Simulation summary

With r²SCAN, we obtain for S₆Sc₃Y₂ (No. 12) a volume of 21 A^3/atom.
Calculations on AsF₆RbTl₂ (No. 225) with r²SCAN yield a formation energy per atom of -2.2 eV/atom.
Calculations on Ca₄Se₅Sn₂Te (No. 12) with DD-r2SCANH yield a calculated bandgap of 2.0 eV.
Calculations on CuLa₃O₆ (No. 10) with HSE06 yield a calculated bandgap of 2.3 eV.